DFT results

| Crystal | Symmetry | System | Method | Result |
|---|---|---|---|---|
| PdLa₂CaO₆ | P2₁/c | holes in the valence band | HSE06 + SOC | Seebeck coefficient at 900 K (doping 1e+18 per cm³) 829 μV/K; Seebeck coefficient at 900 K (doping 1e+19 per cm³) 631 μV/K; Seebeck coefficient at 900 K (doping 1e+20 per cm³) 433 μV/K; Seebeck coefficient at 900 K (doping 1e+21 per cm³) 235 μV/K |
| ordered Bi₂Te₁.₅Se₁.₅ | Cm | CB electrons | HSE06 + SOC | Seebeck coefficient at 900 K (doping 1e+18 per cm³) -35 μV/K; Seebeck coefficient at 900 K (doping 1e+19 per cm³) -89 μV/K; Seebeck coefficient at 900 K (doping 1e+20 per cm³) -120 μV/K |
| Rh₂ZnSe₄ | Fd3̄m | holes in the valence band | HSE06 + SOC | Seebeck coefficient at 900 K (doping 1e+18 per cm³) 303 μV/K; Seebeck coefficient at 900 K (doping 1e+19 per cm³) 576 μV/K; Seebeck coefficient at 900 K (doping 1e+20 per cm³) 384 μV/K; Seebeck coefficient at 900 K (doping 1e+21 per cm³) 180 μV/K |
| GeTe₂O₆ | P2₁/c | holes in the valence band | r2SCAN + SOC | Seebeck coefficient at 900 K (doping 1e+18 per cm³) 822 μV/K; Seebeck coefficient at 900 K (doping 1e+19 per cm³) 624 μV/K; Seebeck coefficient at 900 K (doping 1e+20 per cm³) 426 μV/K; Seebeck coefficient at 900 K (doping 1e+21 per cm³) 232 μV/K |